DFT results

1. CaNiAs in No. 187: r²SCAN volume per atom 19.3 Å3/atom
2. Ba$_{2}$CuF$_{6}$ in No. 64: r2SCAN+rVV10 crystallographic density D$_{x}$ 5.63 g/cc, energy above the lowest-energy combination of other phases -23 meV/atom, energy of cohesion 5.03 eV per atom
3. RbPS$_{3}$ in No. 160: r²SCAN crystallographic density D$_{x}$ 2.28 g/cc, energy above the lowest-energy combination of other phases 53 meV/atom, energy of cohesion 3.36 eV per atom
4. K$_{3}$Be$_{2}$F$_{7}$ in No. 15, spin-paired calculation: r2SCAN+rVV10 volume per atom 14.5 Å3/atom